Calculated properties

Compound	Space group	Case	Theory	Remark	Result
ZnRb2F6	No. 225	on the lattice of Rb2HgF6	PBEsol	-	lowest optical phonon at the zone centre (negative if imaginary) 56.80 cm⁻¹
Ga5Lu3O12 garnet	-	Lu-on-Ga antisite, site 16a at 0 0 0, in the growth that favours it most	r²SCAN with HSE06 band edges	further charges may be stable	formation energy with Fermi level in mid gap 0.69 eV
Th3BSe2	No. 12	-	r²SCAN+rVV10	-	energy of formation -1.4 eV per atom
Zn3IrTi	No. 11	-	r²SCAN	-	plasma frequency 3.67 eV; rms Fermi velocity 4.79 ×10⁵ m/s; resistivity times mean free path 18.7 ×10⁻¹⁶ Ω m²; lowest plasma frequency 3.52 eV; highest plasma frequency 3.81 eV; resistivity times mean free path along best axis 16.4 ×10⁻¹⁶ Ω m²
amorphous Hf58Y20Nb16Zr6 oxide	-	-	r²SCAN+rVV10	a learned potential made the glass; this method failed its lab check; its conductivities tend to be low	Allen-Feldman thermal conductivity (100 K) 0.421 W/(m K); Allen-Feldman thermal conductivity (150 K) 0.587 W/(m K); Allen-Feldman thermal conductivity (200 K) 0.711 W/(m K); Allen-Feldman thermal conductivity (250 K) 0.801 W/(m K); Allen-Feldman thermal conductivity (400 K) 0.945 W/(m K); Allen-Feldman thermal conductivity (500 K) 0.990 W/(m K)
Cd2OTe	No. 122	-	r²SCAN	-	hydrostatic bulk modulus 66.3 GPa
MnGeI4	No. 12	-	r²SCANh	-	largest spin moment on one atom 4.681 μB
InCo6Y12	No. 204	-	r²SCAN	-	states at the Fermi level 0.73 per eV per atom
InBiPb2S5	No. 36	-	r²SCAN+rVV10	-	energy above hull 18 meV/atom; cohesive energy 3.61 eV/atom; density 6.71 g/cm³; formation energy with spin-orbit coupling -0.540 eV/atom
TiMn3MgO8	No. 8	-	r²SCAN+U	-	field gradient Vzz (Mg) 0.59 ×10²¹ V/m²; field gradient's asymmetry (Mg) 0.66; quadrupole coupling size (Mg) 2.86 MHz; highest NQR line (Mg) 0.801 MHz; field gradient Vzz (Ti) -5.12 ×10²¹ V/m²; field gradient's asymmetry (Ti) 0.74
Ag2ZnSnTe3S	Cm	-	GW (G0W0 from HSE06)	-	calculated band gap 0.7 eV
NiCuF6	No. 148	-	r²SCAN+U	-	other spins edge below the valence band top 0.12 eV; other spins edge above the conduction band bottom 0.33 eV
AgCl(100) on an InAs(100) substrate	-	-	r²SCAN+rVV10 with HSE06 band edges	-	valence offset (film less substrate) -1.32 eV; conduction offset (film less substrate) 0.75 eV
CoLaN	No. 131	-	r²SCAN	-	absorption of a small sphere in water (400 to 700 nm) 20 μm²/μm³; absorption of a small sphere in water (700 to 1350 nm) 6.7 μm²/μm³
La2Pd2Si3	Cmcm	-	r²SCAN	-	electrons per atom (filled shells, La 5d) 2.3; band centre from the Fermi level (filled shells, La 5d) -2.58 eV; electrons per atom (filled shells, La 4f) 0.2; band centre from the Fermi level (filled shells, La 4f) -1.96 eV; electrons per atom (filled shells, Pd 4d) 9.2; band centre from the Fermi level (filled shells, Pd 4d) -3.39 eV
TaAsO4	No. 7	-	r²SCAN	-	electrons per atom (filled shells, O 2p) 4.9; band centre from the valence band top (filled shells, O 2p) -3.62 eV
TaKBr6	No. 216	-	r²SCAN with spin–orbit coupling	-	valence spin splitting 0.00 meV; conduction spin splitting 0.00 meV
Au2PtCoLa6	No. 14	-	r²SCAN	-	states at Fermi level with spin-orbit coupling 1.03 per eV per atom
La4SeSI4	R-3m	-	r²SCAN+D4	-	volume 35 Å³ per atom
Ta6Rh5Pt	Immm	-	r²SCAN	-	plasma frequency 6.49 eV; rms Fermi velocity 6.06 ×10⁵ m/s; resistivity times mean free path 7.51 ×10⁻¹⁶ Ω m²; lowest plasma frequency 6.33 eV; highest plasma frequency 6.73 eV; resistivity times mean free path along best axis 7.03 ×10⁻¹⁶ Ω m²
Ga3InAsSb3	No. 6	-	r²SCAN	-	density 5.499 g/cm³; mean distance to the nearest neighbour 2.592 Å; lattice constant a 7.512 Å; lattice constant b 4.328 Å; lattice constant c 7.525 Å; β of the conventional cell 109.4 °
AgRh4La2Sb3	No. 115	-	r²SCAN	-	electrons per atom (filled shells, Ag 4d) 9.8; band centre from the Fermi level (filled shells, Ag 4d) -5.00 eV; electrons per atom (filled shells, Sb 5s) 1.5; band centre from the Fermi level (filled shells, Sb 5s) -10.26 eV; electrons per atom (filled shells, Sb 5p) 3.3; band centre from the Fermi level (filled shells, Sb 5p) -3.79 eV
ReLi2F6	No. 136	-	r²SCAN	-	electrons per atom (filled shells, Re 5d) 4.3; band centre from the valence band top (filled shells, Re 5d) -3.52 eV; electrons per atom (filled shells, F 2p) 5.6; band centre from the valence band top (filled shells, F 2p) -5.26 eV
KH5P2O8	No. 14	-	r²SCAN	-	elastic constant (C46) 0.9 GPa